r²SCAN predicts that rhombohedral ScAuAl₄Ge₂ (space group No. 166) has an energy of formation of -0.43 eV/atom. HSE06 gives monoclinic Ca₂TmSbO₆ (space group No. 14) an energy of formation of -2.79 eV/atom.